The (100) facet of EuCoGe3 [I4mm, No. 107] was studied in r2SCAN, where its work function equals 3.90 eV.
Within PBEsol, the (11-20) surface of Ca2Ni3CuSi2 [P3m1] (4.0 Å film) is found to have a work function of 3.82 eV.
The (110) facet of MoNiAu2 [P4mm, No. 99] (film 7.8 angstroms in thickness) was studied in r2SCAN+rVV10, where its work function equals 4.85 eV.
Within r2SCAN, the (101) facet of infinite-layer SrCuO2 [P4/mmm, No. 123] (outermost layer half a plane of O, subsurface SrCuO) is found to have a work function of 4.58 eV.
Within r2SCAN, the (201) facet of YTa3C4 [Cmmm, No. 65] is found to have a work function of 3.15 eV.
Within r2SCAN+rVV10, the (102) surface of Ti2MoZn [P4/mmm] is found to have a work function of 4.51 eV.
A (111) film of ThPb3 (about 11 Å thick, with Bi for the outermost Pb) was studied in r2SCAN, where its work function equals 4.11 eV.
Within r2SCAN, the (111) facet of CaPd4Ag [F-43m, No. 216] (outermost layer Ag, subsurface Pd) is found to have a work function of 4.21 eV.
Within r2SCAN, the (100) facet of Ag2Zn2F7 [Fd-3m, No. 227] (outermost layer Ag (out of Ag2Zn2), subsurface 4 F (out of 5 F) and F) is found to have a work function of 6.47 eV.
Within r2SCAN+rVV10, the (201) facet of NaIn2Ga [P4/mmm, No. 123] is found to have a work function of 3.42 eV.
The (001) facet of BaRh2P2 [I4/mmm, No. 139] (outermost layer half a plane of Ba, subsurface P) was studied in r2SCAN, where its work function equals 1.61 eV.
The (110) facet of ThTe2S [Cmcm, No. 63] was studied in r2SCAN+rVV10, where its work function equals 5.33 eV.